First-principles data

According to r²SCAN with HSE06 band edges, interstitial Sr in Sr4Ta2O9 [P63/m] (remark: further charges may be stable) has a zero-phonon line for hole capture in charge state +1 of 3.81 eV, a reorganisation energy λ for hole capture by a centre of charge +1 of 1.10 eV, a mean energy of the phonons coupled to hole capture by a centre of charge +1 of 65 meV, a lower-bound Huang-Rhys factor for capture of a hole by the defect with charge +1 of 16.8, a classical barrier for nonradiative hole capture in charge state +1 of 1.68 eV and an emission peak energy for radiative hole capture in charge state +1 of 2.72 eV.

According to r²SCAN+rVV10 with HSE06 band edges, Te vacancy in Nb3TeI7 [P3m1] has a zero-phonon line for electron capture in charge state +1 of 0.81 eV, a relaxation energy for electron capture in charge state +1 of 0.20 eV, an average vibrational quantum for electron capture by a centre of charge +1 of 22 meV, a lower limit on the Huang–Rhys factor for electron capture by a center of charge +1 of 8.9, a classical barrier height E<sub>b</sub> for radiationless electron capture at defect charge +1 of 0.47 eV and an E<sub>em</sub> (radiative e⁻ capture, initial charge +1) of 0.61 eV.

At the r²SCAN with HSE06 band edges level, substitutional fluorine on the oxygen site (F<sub>O</sub>) in CsNbB<sub>2</sub>O<sub>6</sub> [Pmn2<sub>1</sub>, orthorhombic] (2a site at (0, 0.94, 0.39)) (remark: further charges may be stable; Its formation energy is below zero at every Fermi level, so either the crystal takes up this defect in bulk, or a competing phase that would limit it isn't listed) shows a zero-phonon line for hole capture in charge state 0 of 3.70 eV, a reorganisation energy λ for hole capture by a centre of charge 0 of 0.65 eV, a mean energy of the phonons coupled to hole capture by a centre of charge 0 of 124 meV, a classical barrier for nonradiative hole capture in charge state 0 of 3.60 eV, an emission peak energy for radiative hole capture in charge state 0 of 3.05 eV and an emission bandwidth at 300 K for hole capture by a center of charge 0 of 0.67 eV.

According to r²SCAN with HSE06 band edges, substitutional magnesium on the aluminum site (Mg<sub>Al</sub>) in Al<sub>2</sub>(CN<sub>2</sub>)<sub>3</sub> [R-3c, rhombohedral] (remark: further charges may be stable) has a zero-phonon line for electron capture in charge state 0 of 3.18 eV, a relaxation energy for electron capture in charge state 0 of 0.67 eV, an average vibrational quantum for electron capture by a centre of charge 0 of 74 meV, a lower limit on the Huang–Rhys factor for electron capture by a center of charge 0 of 9.1, a classical barrier height E<sub>b</sub> for radiationless electron capture at defect charge 0 of 2.35 eV and an E<sub>em</sub> (radiative e⁻ capture, initial charge 0) of 2.51 eV.

At the r²SCAN with HSE06 band edges level, Al on Sc's site in Sc2(CN2)3 [R-3c] shows a zero-phonon line for electron capture in charge state +1 of 4.05 eV, a relaxation energy for electron capture in charge state +1 of 0.76 eV, an average vibrational quantum for electron capture by a centre of charge +1 of 67 meV, a lower limit on the Huang–Rhys factor for electron capture by a center of charge +1 of 11.5, a classical barrier height E<sub>b</sub> for radiationless electron capture at defect charge +1 of 3.53 eV and an E<sub>em</sub> (radiative e⁻ capture, initial charge +1) of 3.28 eV.

According to DD-RSH-CAM, substitutional manganese on the molybdenum site (Mn<sub>Mo</sub>) in scheelite-type CaMoO<sub>4</sub> (remark: further charges may be stable) has a zero-phonon line for electron capture in charge state 0 of 4.77 eV, a relaxation energy for electron capture in charge state 0 of 1.09 eV, an average vibrational quantum for electron capture by a centre of charge 0 of 79 meV, a lower limit on the Huang–Rhys factor for electron capture by a center of charge 0 of 13.7, a classical barrier height E<sub>b</sub> for radiationless electron capture at defect charge 0 of 3.12 eV and an E<sub>em</sub> (radiative e⁻ capture, initial charge 0) of 3.68 eV.

According to r²SCAN+rVV10 with HSE06 band edges, the hydrogen interstitial (H<sub>i</sub>) in Ga<sub>7</sub>Se<sub>10</sub> [R32, rhombohedral] has a zero-phonon line for hole capture in charge state -1 of 1.68 eV, a reorganisation energy λ for hole capture by a centre of charge -1 of 0.94 eV, an emission peak energy for radiative hole capture in charge state -1 of 0.75 eV and an emission bandwidth at 300 K for hole capture by a center of charge -1 of 0.57 eV.

According to r²SCAN with HSE06 band edges, interstitial copper (Cu<sub>i</sub>) in chalcopyrite CuBS<sub>2</sub> has a zero-phonon line for hole capture in charge state -1 of 2.03 eV, a reorganisation energy λ for hole capture by a centre of charge -1 of 0.31 eV, a mean energy of the phonons coupled to hole capture by a centre of charge -1 of 43 meV, a classical barrier for nonradiative hole capture in charge state -1 of 2.42 eV, an emission peak energy for radiative hole capture in charge state -1 of 1.72 eV and an emission bandwidth at 300 K for hole capture by a center of charge -1 of 0.33 eV.

At the r²SCAN with HSE06 band edges level, O vacancy in AgHfO(AsO4) [C2/c] (site 4e at 0 0.07 0.25) (remark: further charges may be stable; The perfect crystal gains by a distortion that a defect or a carrier set off in another calculation, so it is probably unstable at 0 K, and these numbers are for the undistorted form) shows a zero-phonon line for hole capture in charge state +1 of 2.56 eV, a reorganisation energy λ for hole capture by a centre of charge +1 of 1.17 eV, a mean energy of the phonons coupled to hole capture by a centre of charge +1 of 43 meV, a classical barrier for nonradiative hole capture in charge state +1 of 0.41 eV, an emission peak energy for radiative hole capture in charge state +1 of 1.38 eV and an emission bandwidth at 300 K for hole capture by a center of charge +1 of 0.64 eV.

At the r²SCAN with HSE06 band edges level, Zn vacancy in ZnGa2O4 [Imma] (remark: further charges may be stable) shows a zero-phonon line for electron capture in charge state -1 of 2.18 eV, a relaxation energy for electron capture in charge state -1 of 0.92 eV, an average vibrational quantum for electron capture by a centre of charge -1 of 55 meV, a lower limit on the Huang–Rhys factor for electron capture by a center of charge -1 of 16.7, a classical barrier height E<sub>b</sub> for radiationless electron capture at defect charge -1 of 0.43 eV and an E<sub>em</sub> (radiative e⁻ capture, initial charge -1) of 1.26 eV.

According to r²SCAN with HSE06 band edges, substitutional fluorine on the oxygen site (F<sub>O</sub>) in BaSr<sub>4</sub>Au<sub>2</sub>O<sub>8</sub> [I4/mmm, tetragonal] has a zero-phonon line for hole capture in charge state -1 of 1.60 eV.

At the r²SCAN with HSE06 band edges level, substitutional lithium on the magnesium site (Li<sub>Mg</sub>) in Mg<sub>3</sub>V<sub>2</sub>O<sub>8</sub> [R-3m, rhombohedral] (remark: further charges may be stable) shows a zero-phonon line for electron capture in charge state 0 of 3.96 eV, a relaxation energy for electron capture in charge state 0 of 0.93 eV, an average vibrational quantum for electron capture by a centre of charge 0 of 78 meV, a lower limit on the Huang–Rhys factor for electron capture by a center of charge 0 of 11.9, a classical barrier height E<sub>b</sub> for radiationless electron capture at defect charge 0 of 2.48 eV and an E<sub>em</sub> (radiative e⁻ capture, initial charge 0) of 3.03 eV.